Computed values

Q: What does r²SCAN+rVV10 give for tetragonal Cd<sub>2</sub>GeTe<sub>4</sub> [I-4]?
A: The conduction-band effective mass is 0.18 m_e.

Q: What does r2SCAN give for orthorhombic Sr<sub>2</sub>Au<sub>2</sub>Pb [Cmmm]?
A: The ΔE<sub>f</sub> is -0.77 eV atom⁻¹.

Q: What does r²SCAN+U+rVV10 give for rhombohedral CsAg<sub>4</sub>Mn<sub>3</sub>Cl<sub>12</sub> [R32]?
A: The electron occupation of the 5p subshell per cesium atom is 6.0, the occupied Cs 5p band center relative to the Fermi level is -7.20 eV, the electron occupation of the 4d subshell per silver atom is 9.9, the occupied Ag 4d band center relative to the Fermi level is -2.09 eV, the electron occupation of the 3d subshell per manganese atom is 5.2 and the occupied Mn 3d band center relative to the Fermi level is -3.32 eV.

Task: estimate the GAM result for Na2TlNbO4 [I-42m] (-1% biaxial strain in the (001) plane).
Answer: strain energy 0.403 meV per atom and average in-plane stress (tensile positive) -0.378 GPa

Q: What does r2SCAN give for tetragonal VWMo<sub>6</sub> [P4/mmm]?
A: The calculated electronic band gap is 0.00 eV.

Q: What does DD-RSH-CAM give for a nitrogen-on-aluminum antisite in aluminium nitride (AlN)?
A: The E<sub>ZPL</sub> (electron capture, initial charge 0) is 3.24 eV, the relaxation energy E<sub>rel</sub> (electron capture, initial charge 0) is 2.82 eV, the average vibrational quantum for electron capture by a centre of charge 0 is 35 meV, the S (Huang–Rhys, lower bound) for e⁻ capture at q = 0 is 81.2 and the classical energy barrier to non-radiative electron capture by the defect in charge state 0 is 0.02 eV.

Task: estimate the HSEsol result for monoclinic RbCuMg<sub>3</sub>Te<sub>4</sub> [Pm].
Answer: high-frequency relative permittivity 4.44, min ω<sub>opt</sub>(Γ) 36 cm-1 and highest Γ-point phonon frequency including LO–TO splitting 310 cm-1

Task: estimate the r²SCAN+rVV10 with HSE06 band edges result for a substitutional chlorine impurity in trigonal elemental selenium (under the most favorable growth conditions for the defect).
Answer: formation energy for E<sub>F</sub> in the middle of the band gap 1.43 eV

Q: What does HSE06 give for an orthorhombic Al<sub>2</sub>GeO<sub>5</sub>(100) slab [Cmcm] (Al<sub>2</sub>GeO<sub>5</sub>-terminated, with Al<sub>2</sub>GeO<sub>5</sub> beneath, from the bulk band edges)?
A: The conduction band minimum below the vacuum level is 1.99 eV.

Task: estimate the r²SCAN+rVV10 result for BaYCl5 [C2/c].
Answer: E_above_hull 97 meV per atom, crystal binding energy relative to isolated atoms 4.64 eV atom⁻¹ and calculated density 3.22 g/cm³

Q: What does r2SCAN give for beta-hafnium fluoride (at 300 kelvin)?
A: The lattice heat conductivity is 2.7 W m⁻¹ K⁻¹, the lattice contribution to thermal conductivity in the isotopically pure limit is 2.7 W m⁻¹ K⁻¹, the κ<sub>lat</sub> (grain size 100 nm) is 2.1 W m⁻¹ K⁻¹, the lattice thermal diffusivity α<sub>L</sub> is 0.96 mm²/s, the volumetric specific heat at constant volume is 2.85 MJ/(m³ K) and the heat-capacity-weighted phonon–phonon linewidth in per cent of frequency is 4.0.

Task: estimate the r²SCAN+rVV10 with HSE06 band edges result for a fluorine-for-tellurium substitution in monoclinic Ag<sub>2</sub>HgGeTe<sub>2</sub>S<sub>2</sub> [C2] (under the most favorable growth conditions for the defect).
Answer: charge-state +1 formation energy (E<sub>F</sub> at the VB maximum) 0.30 eV, charge-state 0 formation energy (E<sub>F</sub> at the VB maximum) 1.16 eV and charge-state -1 formation energy (E<sub>F</sub> at the VB maximum) 2.35 eV

Task: estimate the r2SCAN result for triclinic MoAs<sub>2</sub>S [P-1].
Answer: modulus of elasticity in shear 38 GPa and modulus of elasticity 96 GPa

Q: What does r²SCAN+U give for monoclinic CuMnAu<sub>2</sub>O<sub>6</sub> [C2/c]?
A: The E_above_hull is 133 meV per atom, the calculated density is 8.78 g/cm³ and the E<sub>form</sub> (SOC) is -0.717 eV atom⁻¹.

Q: What does r²SCAN+rVV10 give for monoclinic Pb<sub>3</sub>Sn<sub>2</sub>GeTe<sub>6</sub> [C2/m]?
A: The electron occupation of the 4s subshell per germanium atom is 1.9, the barycentre of the filled part of the Ge 4s band referenced to the valence band edge E<sub>v</sub> is -7.54 eV, the electron occupation of the 4p subshell per germanium atom is 2.1, the electron occupation of the 5s subshell per tellurium atom is 1.8, the barycentre of the filled part of the Te 5s band referenced to the valence band edge E<sub>v</sub> is -11.32 eV and the electron occupation of the 5p subshell per tellurium atom is 4.3.

Task: estimate the r2SCAN result for the 57Fe Mössbauer resonance in tetragonal Fe<sub>2</sub>TiSi [P4/mmm].
Answer: Fe isomer shift δ (vs. α-Fe) 0.05 mm/s, iron quadrupole splitting Δ -0.39 mm/s, V<sub>zz</sub>(Fe) -2.05 ×10²¹ V/m² and η of the EFG at Fe 0.95

Task: estimate the r2SCAN result for a hexagonal PrNiZn(11-21) slab [P-62m] (NM calculation).
Answer: surface energy 1.11 J/m^2

Task: estimate the r2SCAN result for LiMgPd4Sn2 [R-3m].
Answer: wavelength of the reflectance dip 460 nm and reflectivity at the dip 22 %

Q: What does r²SCAN with HSE06 band edges give for a silicon-for-vanadium substitution in monoclinic K<sub>3</sub>VO<sub>3</sub>S [P2<sub>1</sub>/m] (under the most favorable growth conditions for the defect)?
A: The charge-state +1 formation energy (E<sub>F</sub> at the VB maximum) is 2.71 eV and the charge-state -1 formation energy (E<sub>F</sub> at the VB maximum) is 2.94 eV.

Task: estimate the r²SCAN+rVV10 result for monoclinic ZrNb<sub>2</sub>Te<sub>6</sub> [C2/m].
Answer: electron occupation of the 5p subshell per tellurium atom 4.2 and occupied Te 5p band center relative to the Fermi level -2.88 eV

Q: What does r²SCAN + SOC give for tetragonal VBO<sub>4</sub> [I-4]?
A: The spin-splitting energy ΔE (VB) is 0.00 meV and the spin splitting Δ<sub>CB</sub> is 0.00 meV.

Task: estimate the HSE06 result for trigonal Te<sub>3</sub>Se [P3m1].
Answer: calculated minimum direct band gap 0.53 eV

Task: estimate the r²SCAN+rVV10 result for tetragonal beryllium dicarbide (BeC<sub>2</sub>) [P4<sub>2</sub>/mnm].
Answer: wavenumber of the lowest-lying optical phonon at the Brillouin zone centre (negative if imaginary) -444.6 cm-1

Q: What does r2SCAN give for hexagonal Ti<sub>3</sub>Mn<sub>3</sub>Ge<sub>2</sub>Si [P-62m]?
A: The elastic constant C<sub>11</sub> is 225 GPa, the elastic constant C<sub>12</sub> is 52.6 GPa, the elastic constant C<sub>13</sub> is 83.7 GPa, the elastic constant C<sub>33</sub> is 186 GPa and the elastic constant C<sub>44</sub> is 102 GPa.

Task: estimate the r2SCAN result for rhombohedral YPt<sub>4</sub>CuAl<sub>2</sub> [R-3m].
Answer: L* (CIELAB colour) 84, CIELAB a* -1, CIELAB yellow-blue coordinate b* 10 and chroma (C*<sub>ab</sub>) 10

Task: estimate the mBJ result for AgMg2GaS4 [I-42m].
Answer: conduction-band effective mass 0.31 m_e

Task: estimate the r²SCAN+rVV10 result for orthorhombic GeOF<sub>2</sub> [Pnna].
Answer: magnitude of C<sub>Q</sub>(O) 7.36 MHz, O NQR frequency ν<sub>NQR</sub> (highest line) 1.99 MHz, V<sub>zz</sub>(F) 17.3 ×10²¹ V/m² and η of the EFG at F 0.06

Task: estimate the r²SCAN + SOC result for holes in FeAsSe [P21/c] (remark: The undoped crystal's own electrons and holes change the coefficient by 10 μV/K or more up to 10¹⁹ per cm³ at 600 K and up to 10²⁰ at 900 K, and the second set's often at heavier doping and lower temperature too. Those values, of which some even have their sign reversed, hang on the gap, and on giving electrons and holes the same relaxation time. r2SCAN usually makes a gap too narrow).
Answer: thermoelectric power at 300 K and a carrier density of 1e+18 cm⁻³ 668 uV/K, thermoelectric power at 300 K and a carrier density of 1e+19 cm⁻³ 471 uV/K, thermoelectric power at 300 K and a carrier density of 1e+20 cm⁻³ 278 uV/K and thermoelectric power at 300 K and a carrier density of 1e+21 cm⁻³ 132 uV/K

Task: estimate the r2SCAN result for tetragonal Pt<sub>4</sub>Cd<sub>3</sub>Al [P4/mmm].
Answer: real part of the relative permittivity at 633 nm -6.4 and dielectric loss factor ε″ at 633 nm wavelength 14

Q: What does HISS give for tetragonal ScZrInGa [P4mm]?
A: The average DOS within approximately ±0.2 eV of the Fermi level is 0.566 states/eV per atom.

Task: estimate the r²SCAN+rVV10 shifted to the HSE06 gap result for monoclinic Rb<sub>2</sub>InNpBr<sub>6</sub> [P2<sub>1</sub>/c].
Answer: principal refractive index at 589 nm (23° from a) 1.84, RI at 589 nm (55° from the c axis) 1.86 and n<sub>b</sub>(589 nm) 1.88

Q: What does r²SCAN+rVV10 give for trichromium silicide (100) on yttrium diboride (10-11)?
A: The interfacial work of separation is 3.37 J/m^2, the smallest cross-interface atomic separation is 1.93 Å and the contact potential difference (CPD) is 0.87 eV.